r²SCAN gives LaCoSi$_3$ in #107 a volume of the conventional unit cell (Z = 2) of 167.9 Å³.